When Zr6NbZn in No. 69 is calculated with DFT-r2SCAN, the interband ε2 (0.5 eV) is 119, the interband ε2 (0.75 eV) is 74, the interband ε2 (1 eV) is 56, the interband ε2 (1.25 eV) is 39, the interband ε2 (1.5 eV) is 31 and the interband ε2 (2 eV) is 22.
When Ti2VB2 in No. 127 is calculated with DFT-r2SCAN, the bulk modulus is 196 GPa.
When 33R-SiC in R3m (at 12 GPa) is calculated with DFT-PBEsol, the theoretical band gap is 1.86 eV. Experiment gives SiC (33R, R3m) at ambient pressure a band gap of 3.0 eV (4.2 K).
When ordered Mg0.5Zn0.5Se in No. 8 is calculated with DFT-HSE06, the theoretical band gap is 3.00 eV.
When a substitutional Gd impurity at the Ta site (Gd_Ta) in B-Ta2O5 is calculated with r2SCAN with HSE06 band edges (remark: further charges may be stable), the unpaired electrons outside 4f shells (charge 0) is 0.00, the unpaired electrons outside 4f shells (charge -1) is 1 and the unpaired electrons outside 4f shells (charge -2) is 0.00.
When CoB in No. 62 (at a temperature of 300 K) is calculated with DFT-r2SCAN, the median speed (heat carriers along the worst direction) is 2.5 km/s and the median lifetime (heat carriers along the worst direction) is 10 ps.
We ran r2SCAN+DMFT at 600 K, paramagnetic, with an assumed rate for phonons on Ba2Sr2NiCrOs2O12 in R-3m (double counting: following, bands: r2scan, kelvin: 600) (remark: with mostly assumed scattering) and found that its resistivity at 600 K by DMFT is 191 μΩ cm and its Seebeck coefficient at 600 K by DMFT is -13 μV/K.
When stannite-type CuMn2InSe4 is calculated with DFT-HSE06, the lowest optical phonon at the zone centre (negative if imaginary) is 59.74 cm⁻¹.